First-principles data

Q: What does DFT-PBEsol give for the vanadium tin oxide VSnO4 (space group Cmmm, orthorhombic)?
A: The unit cell volume (12 atoms) is 131.5 Å³.

Q: What does MACE-MPA-0 (machine-learned potential) give for In2Ga3As4Sb (space group Cm)?
A: The unit cell volume is 544.2 Å³, the number of atoms in the cell is 20 and the volume per atom is 27.21 Å³.

Task: estimate the DFT-r2SCAN result for the Cu-Pb compound Cu6Pb (space group R-3m, rhombohedral).
Answer: unit cell volume (hexagonal axes) 291.2 Å³, number of formula units Z 3 and volume per atom 13.87 Å³

Task: estimate the DFT-r2SCAN result for the calcium iron nitride CaFeN2 (space group P-1, triclinic).
Answer: unit cell volume 211.7 Å³ and number of formula units Z 4

Q: What does DFT-r2SCAN give for Pd3Te3Se (space group Cm, monoclinic)?
A: The unit cell volume (Z = 2) is 317.7 Å³ and the volume per atom is 22.69 Å³.

Task: estimate the DFT-PBEsol result for the cesium rubidium manganese iodide CsRbMnI6 (space group F-43m, cubic).
Answer: unit cell volume 1380 Å³ and number of atoms in the cell 36

Task: estimate the PET-OMAD-S (machine-learned potential) result for Sn2Ge3Se2Te3 (space group Cm, monoclinic).
Answer: unit cell volume 532.4 Å³ and number of atoms in the cell 20

Q: What does r2SCAN+rVV10 give for Pb6Mg2Ge11O30 (space group P3, trigonal)?
A: The unit cell volume is 627.2 Å³ and the number of formula units Z is 1.

Task: estimate the r2SCAN+U result for the lithium iron oxide Li5Fe4O9 (space group C2/m, monoclinic).
Answer: unit cell volume (36 atoms) 328.3 Å³ and volume per atom 9.120 Å³

Task: estimate the PET-MAD-S 1.6 (machine-learned potential) result for AgCuIn2Te3S (space group Cm).
Answer: unit cell volume 471.4 Å³ and number of atoms in the cell 16

Task: estimate the r2SCAN+rVV10 result for the lanthanum europium oxide La2EuO3 (space group P-3m1, trigonal).
Answer: unit cell volume 99.00 Å³ and number of formula units Z 1

Q: What does DFT-PBEsol give for Ge3Si (space group R-3m, rhombohedral)?
A: The unit cell volume (hexagonal axes, 24 atoms) is 528.9 Å³ and the volume per atom is 22.04 Å³.

Q: What does DFT-r2SCAN give for the lanthanum magnesium phosphide La2MgP2 (space group I4/mmm, tetragonal)?
A: The unit cell volume (10 atoms) is 282.2 Å³.

Q: What does DFT-PBEsol give for Sc2InGaO6 (space group P-3m1)?
A: The unit cell volume is 121.8 Å³ and the number of formula units Z is 1.

Q: What does DFT-PBEsol give for the Pd-Ag-Sn compound Pd2AgSn4 (space group C2/m, monoclinic)?
A: The unit cell volume is 302.4 Å³, the number of formula units Z is 2 and the volume per atom is 21.60 Å³.

Q: What does DFT (LDA) give for ZrSn3S3Se5 (space group P3m1, trigonal)?
A: The unit cell volume is 280.8 Å³, the number of atoms in the cell is 12 and the volume per atom is 23.40 Å³.

Task: estimate the DFT-PBEsol result for the lanthanum platinum phosphide La2PtP2 (space group P63/mmc, hexagonal).
Answer: unit cell volume (Z = 2) 229.8 Å³ and volume per atom 22.98 Å³

Q: What does DFT-r2SCAN give for the titanium zirconium nitride TiZr2N3 (space group I4/mmm, tetragonal)?
A: The unit cell volume is 136.2 Å³, the number of formula units Z is 2 and the volume per atom is 11.35 Å³.

Q: What does DFT-r2SCAN give for the magnesium rhodium antimonide MgRh2Sb (space group Fm-3m, cubic)?
A: The unit cell volume is 251.2 Å³ and the number of formula units Z is 4.

Q: What does DFT-r2SCAN give for the Ca-Tl compound CaTl3 (space group Pm-3m, cubic)?
A: The unit cell volume is 112.1 Å³ and the number of atoms in the cell is 4.

Q: What does vdW-DF give for cubic BaF2 (space group Fm-3m)?
A: The unit cell volume (12 atoms) is 245.1 Å³ and the volume per atom is 20.43 Å³.

Task: estimate the PET-OMAD-S (machine-learned potential) result for GeSc2Se2Te2 (space group P1, triclinic).
Answer: unit cell volume (Z = 2) 356.6 Å³

Q: What does DFT-r2SCAN give for Zr3Tc3SiP2 (space group P-62m)?
A: The unit cell volume (9 atoms) is 140.3 Å³ and the volume per atom is 15.59 Å³.

Task: estimate the r2SCAN+D3(BJ) result for Hf3SSe3Te2 (space group P3m1, trigonal).
Answer: unit cell volume 237.6 Å³ and number of atoms in the cell 9

Task: estimate the TPSS result for the niobium platinum silicide NbPtSi (space group P4/nmm, tetragonal).
Answer: unit cell volume (Z = 2) 93.02 Å³ and volume per atom 15.50 Å³

Task: estimate the r2SCAN+D4 result for BPO4NH3 (space group P1, triclinic).
Answer: unit cell volume (Z = 3) 274.5 Å³

Task: estimate the PBEsol+D3(BJ) result for the magnesium mercury sulfide MgHgS2 (space group R-3m, rhombohedral).
Answer: unit cell volume (hexagonal axes) 274.4 Å³, number of formula units Z 3 and volume per atom 22.87 Å³

Task: estimate the DFT-r2SCAN result for the magnesium cadmium sulfide MgCdS2 (space group R3m, rhombohedral).
Answer: unit cell volume (hexagonal axes) 287.8 Å³, number of formula units Z 3 and volume per atom 23.99 Å³

Q: What does MACE-MPA-0+D3(BJ) (machine-learned potential) give for CO2-I?
A: The unit cell volume is 208.0 Å³ and the number of atoms in the cell is 12.

Q: What does DFT-PBEsol give for Hg6S2Se3Te (space group P3m1, trigonal)?
A: The unit cell volume (12 atoms) is 344.7 Å³.

Q: What does DFT-PBEsol give for Li2Tl2STeSe2 (space group P1)?
A: The unit cell volume is 217.6 Å³, the number of atoms in the cell is 8 and the volume per atom is 27.20 Å³.

Task: estimate the LAK result for the lithium tin arsenide LiSn2As2 (space group R-3m, rhombohedral).
Answer: unit cell volume (hexagonal axes) 390.9 Å³ and number of atoms in the cell 15